Ag4TeSeS6 (#8) by r2SCAN => unit cell volume 555.8 Å³, number of atoms in the cell 24, volume per atom 23.16 Å³
Rb$_{2}$PoBr$_{6}$ (I4/m) by PBEsol => cell volume (Z = 2) 636.4 Å³, volume per atom 35.36 Å³
TiSnPt2S8 (C2/m) by GFN1-xTB (tight binding) (remark: doubtful: it relaxed to a cell whose proportions differ from the given one's by over 8%) => conventional cell volume (24 atoms) 456.4 Å³
PbCdSeTe (R3m) by PET-MAD-S 1.6 (machine-learned potential) => unit cell volume (hexagonal axes, Z = 3) 344.7 Å³
barium tellurite (P2$_{1}$/m) by vdW-DF3-opt2 => cell volume 184.3 Å³, number of atoms in the cell 10
SrPd$_{2}$As$_{2}$ (Fmmm) by PBEsol => conventional cell volume (Z = 4) 388.6 Å³
Li$_{2}$ZnSiTe$_{4}$ (I$\bar{4}$2m) by HSE06 => cell volume V (Z = 2) 462.6 Å³, volume per atom 28.91 Å³
CaLaGaMoO$_{6}$ (Pc) by r²SCAN+U => volume of the unit cell (20 atoms) 240.0 Å³, volume per atom 12.00 Å³